{"formula": "LiRhSr2", "sg": "Fm-3m, #225", "xc": "PBEsol", "volume of the conventional unit cell (16 atoms) [Å³]": 409.0}
{"formula": "K16ZnO2(CN2)7", "sg": "C2/m", "xc": "r2SCAN+rVV10", "volume of the unit cell [Å³]": 1423, "number of atoms in the cell": 80}
{"formula": "CoNbSe4", "sg": "P-6m2", "xc": "rev-vdW-DF2", "conventional cell volume [Å³]": 117.7, "number of formula units Z": 1}
{"formula": "SiSn", "sg": "P-3m1", "xc": "MACE-MPA-0 (machine-learned potential)", "cell volume V [Å³]": 109.1, "number of atoms in the cell": 4}
{"formula": "Co3Fe3Pd2", "sg": "P4mm, #99", "xc": "EAM (force field)", "conventional cell volume [Å³]": 97.74, "number of atoms in the cell": 8, "volume per atom [Å³]": 12.22}
{"formula": "cubic F6K2Si", "sg": "Fm-3m, #225", "xc": "r2SCAN", "cell volume (36 atoms) [Å³]": 518.8}
{"formula": "C15 Laves phase TaV2", "xc": "MACE-MPA-0 (machine-learned potential)", "conventional cell volume [Å³]": 363.4, "number of atoms in the cell": 24}
{"formula": "B16Sc7V", "sg": "P6/mmm, #191", "xc": "r2SCAN", "volume of the conventional unit cell [Å³]": 233.0, "number of atoms in the cell": 24, "volume per atom [Å³]": 9.710}
{"formula": "Co2Mo", "sg": "Cmcm, #63", "xc": "PBEsol", "unit-cell volume (Z = 4) [Å³]": 139.6, "volume per atom [Å³]": 11.63}
{"formula": "γ-BrCu", "sg": "F-43m, #216", "xc": "AM05", "cell volume (Z = 4) [Å³]": 176.0, "volume per atom [Å³]": 22.00}
{"formula": "CaFN", "sg": "C2/m, #12", "xc": "r2SCAN", "unit cell volume [Å³]": 164.5, "number of formula units Z": 4}
{"formula": "CuMo3V4", "sg": "P4/mmm, #123", "xc": "PBEsol", "cell volume (8 atoms) [Å³]": 109.4, "volume per atom [Å³]": 13.67}
{"formula": "CeLi3Se6Th2", "sg": "C2/m, #12", "xc": "r2SCAN", "unit cell volume (Z = 2) [Å³]": 591.1, "volume per atom [Å³]": 24.63}
{"formula": "Hf3OTa", "sg": "Pm-3m, #221", "xc": "HSE06", "unit cell volume [Å³]": 87.63, "number of atoms in the cell": 5, "volume per atom [Å³]": 17.53}
{"formula": "Pd6Si6Sr", "sg": "Ibam, #72", "xc": "r2SCAN", "unit cell volume [Å³]": 814.3, "number of atoms in the cell": 52}
{"formula": "LaZrC", "sg": "Pmmn", "xc": "PET-OMat-S (machine-learned potential)", "conventional cell volume (6 atoms) [Å³]": 136.3}
{"formula": "CdHgS4Zn2", "sg": "Cm, #8", "xc": "PET-OMat-S+D3(BJ) (machine-learned potential)", "conventional cell volume [Å³]": 357.8, "number of atoms in the cell": 16, "volume per atom [Å³]": 22.36}
{"formula": "H2O3Pb2", "sg": "P-3m1, #164", "xc": "rev-vdW-DF2", "volume of the conventional unit cell (Z = 1) [Å³]": 104.0, "volume per atom [Å³]": 14.86}
{"formula": "At4CdZn", "sg": "P2221, #17", "xc": "r2SCAN", "volume of the unit cell [Å³]": 531.5, "number of formula units Z": 2}
{"formula": "Al2Ca2Zn", "sg": "Immm, #71", "xc": "r2SCAN", "conventional cell volume (10 atoms) [Å³]": 238.4}
{"formula": "Be(N3)Cl", "sg": "P2/c", "xc": "r2SCAN+rVV10", "unit cell volume (10 atoms) [Å³]": 144.4, "volume per atom [Å³]": 14.44}
{"formula": "NiAl", "sg": "R-3m", "xc": "EAM (force field)", "unit cell volume (hexagonal axes, 6 atoms) [Å³]": 68.14}
{"formula": "BN", "sg": "Fm-3m, #225", "xc": "MS2", "unit-cell volume [Å³]": 42.12, "number of atoms in the cell": 8}
{"formula": "antiperovskite Co3NZn", "xc": "r2SCAN", "unit cell volume [Å³]": 51.45, "number of formula units Z": 1}